Calculated properties

We ran PET-MAD-S 1.6 (machine-learned potential) on Al2In2NSb3 (space group P3m1) and found that its lowest zone-center optical phonon frequency (negative if imaginary) is 34.12 cm-1.
When ordered Sn0.5Ge0.5Se0.5Te0.5 (space group P4mm) is calculated with DFT-LDA, the lowest zone-center optical phonon frequency (negative if imaginary) is 37.26 cm-1.
We ran PBEsol+U+D4 on Hg3Se2Te (space group P3m1) and found that its lowest zone-center optical phonon frequency (negative if imaginary) is 16.63 cm-1.
We ran PET-OMAD-S (machine-learned potential) on Zr7Au (space group P4/mmm) (remark: doubtful: it relaxed to a cell whose proportions differ from the given one's by over 8%) and found that its lowest zone-center optical phonon frequency (negative if imaginary) is 72.13 cm-1.
We ran PET-MAD-S 1.6 (machine-learned potential) on CdPb4S5 (space group R-3m) and found that its lowest zone-center optical phonon frequency (negative if imaginary) is 31.63 cm-1.
We ran r²SCAN on In4PN3 (space group Cm) and found that its lowest zone-center optical phonon frequency (negative if imaginary) is 59.43 cm-1.
We ran GGA-PBEsol on ZrBi2BaO6 (space group R-3) and found that its lowest zone-center optical phonon frequency (negative if imaginary) is 58.79 cm-1, its ε_∞ (isotropic average) is 5.165, its long-wavelength refractive index n_∞ averaged over polarisation directions is 2.273 and its birefringence (n_e − n_o) is -0.048.
When SnPb2MgSe4 (space group C2/m) is calculated with HSE, the lowest zone-center optical phonon frequency (negative if imaginary) is 46.26 cm-1.
We ran GGA-PBEsol on CaSnF6 (space group P312) (at 4 GPa) and found that its lowest zone-center optical phonon frequency (negative if imaginary) is 68.05 cm-1, its ε_∞ (isotropic average) is 2.236, its long-wavelength refractive index n_∞ averaged over polarisation directions is 1.496 and its birefringence (n_e − n_o) is 0.024.
We ran GGA-PBEsol on PbCr7 (space group I4/mmm) (remark: doubtful) and found that its lowest zone-center optical phonon frequency (negative if imaginary) is 113.1 cm-1.
When IrNaTl2F6 (space group Fm-3m) is calculated with PET-MAD-S 1.6 (machine-learned potential), the lowest zone-center optical phonon frequency (negative if imaginary) is 48.18 cm-1.
Experiment gives unstrained B (phase not stated) a thermal conductivity of 27 W/(m K) (crystalline) and a thermal conductivity of 27 W/(m K) (300 K). Experiment gives unstrained B (β, R-3m) a thermal conductivity of 0.27 W/(cm K) (single crystal, 290 K, averaged over crystal directions). We ran GGA-PBEsol on alpha-boron (uniaxially strained by -1.5% along [11-20]) and found that its lowest zone-center optical phonon frequency (negative if imaginary) is 488.4 cm-1, its direction-averaged lattice contribution to the thermal conductivity at 300 K is 117.7 W m⁻¹ K⁻¹, its κ_lat ⊥ c at 300 K is 93.63 W m⁻¹ K⁻¹, its lattice thermal conductivity parallel to c (300 K) is 165.9 W m⁻¹ K⁻¹ and its directionally averaged lattice thermal conductivity at 300 K without isotope scattering is 137.2 W m⁻¹ K⁻¹.
Experiment gives unstrained SiO2 (moganite, C2/c) a refractive index of 1.52 (at 589 nm, mean index). Experiment gives unstrained SiO2 (α-quartz, P3121) an electronic permittivity of 2.4. When coesite (SiO2) (space group C2/c) (+2.4% biaxial strain in the (100) plane, other dimensions held) is calculated with GGA-PBEsol, the lowest zone-center optical phonon frequency (negative if imaginary) is 76.51 cm-1, the ε_∞ (isotropic average) is 2.641 and the long-wavelength refractive index n_∞ averaged over polarisation directions is 1.625.
When tetragonal tungsten(VI) oxide (space group P4/ncc) (+3% strain along the [110] axis, no transverse cell relaxation) is calculated with r²SCAN, the lowest zone-center optical phonon frequency (negative if imaginary) is -282.3 cm-1.
We ran GGA-PBEsol on LiSr2AgP2 (space group P-6m2) and found that its lowest zone-center optical phonon frequency (negative if imaginary) is 90.14 cm-1.
When Al3W (space group Pm-3m) (at the lattice parameters of TiAl3) is calculated with HISS+SOC, the lowest zone-center optical phonon frequency (negative if imaginary) is 179.5 cm-1.
When NbPtSi2 (space group P4/nmm) is calculated with GGA-PBEsol, the lowest zone-center optical phonon frequency (negative if imaginary) is 67.20 cm-1.
We ran LDA+SOC on Sc2MgGeO6 (space group P-3m1) (-0.8% (0001) biaxial strain) and found that its lowest zone-center optical phonon frequency (negative if imaginary) is 42.74 cm-1.
When strontium tellurate (space group P2/c) is calculated with r²SCAN, the lowest zone-center optical phonon frequency (negative if imaginary) is 46.11 cm-1.
When ditungsten nitride (space group P6_3/mmc) (+1.6% (0001) biaxial strain) is calculated with WC, the lowest zone-center optical phonon frequency (negative if imaginary) is 35.06 cm-1.
When Mg5HgS4Te2 (space group R3) is calculated with GGA-PBEsol, the lowest zone-center optical phonon frequency (negative if imaginary) is 39.21 cm-1, the ε_∞ (isotropic average) is 5.448 and the long-wavelength refractive index n_∞ averaged over polarisation directions is 2.334.
When Zn3GeN (space group Pm-3m) is calculated with r²SCAN, the lowest zone-center optical phonon frequency (negative if imaginary) is -77.32 cm-1.
We ran GGA-PBEsol on ordered Mg0.5Cd0.5SnP2 (space group I-4) and found that its lowest zone-center optical phonon frequency (negative if imaginary) is 66.17 cm-1.
We ran MACE-MPA-0 (machine-learned potential) on Al3MnTiHf2 (space group P6mm) (+2% strain along the [11-20] axis, no transverse cell relaxation) and found that its lowest zone-center optical phonon frequency (negative if imaginary) is 102.7 cm-1.
We ran r²SCAN on B3N2P (space group I-4m2) (external pressure of 9 GPa) and found that its lowest zone-center optical phonon frequency (negative if imaginary) is 369.8 cm-1.
We ran r²SCAN on Al2Pt2Ir (space group P-3m1) (external pressure of 20 GPa) and found that its lowest zone-center optical phonon frequency (negative if imaginary) is 145.4 cm-1.
When Ca3PCl3 (space group Pm) (at the lattice parameters of Cd3PCl3) is calculated with GGA-PBEsol, the lowest zone-center optical phonon frequency (negative if imaginary) is 14.50 cm-1, the ε_∞ (isotropic average) is 3.689 and the long-wavelength refractive index n_∞ averaged over polarisation directions is 1.921.
We ran r²SCAN on Ca2SrBaSb2O (space group I4mm) (-2.4% (001) biaxial strain) and found that its lowest zone-center optical phonon frequency (negative if imaginary) is 65.28 cm-1.
When PbSn2ZnS4 (space group Cm) is calculated with PET-MAD-S 1.6 (machine-learned potential), the lowest zone-center optical phonon frequency (negative if imaginary) is 45.82 cm-1.
We ran MACE-MPA-0 (machine-learned potential) on TaHfSi2CGe3 (space group Cm) and found that its lowest zone-center optical phonon frequency (negative if imaginary) is 37.95 cm-1.
We ran HSE on ordered In0.75Al0.25As0.75Sb0.25 (space group Pmm2) (external pressure of 0.5 GPa) and found that its lowest zone-center optical phonon frequency (negative if imaginary) is 43.80 cm-1.
When InBPSb (space group P21/m) is calculated with PET-OMat-S (machine-learned potential), the lowest zone-center optical phonon frequency (negative if imaginary) is -137.4 cm-1.